Computed values

r2SCAN run on Ca3LaGaSb4 (#9) finished: mass per unit volume = 4.79 g cm⁻³, ΔE vs. competing phases = 16 meV/atom, energy of cohesion = 3.67 eV/atom
r2SCAN run on K4Ge(P2S6)2 (#15) finished: calculated band gap = 2.56 eV; vs observed: K4Ge(P2S6)2 (monoclinic): band gap = 3.0 eV (single crystal)